Computed values

In4Ga2SbP5 in C2/m, #12 was studied in DFT-PBEsol, where its volume of the unit cell (24 atoms) equals 483.1 Å³.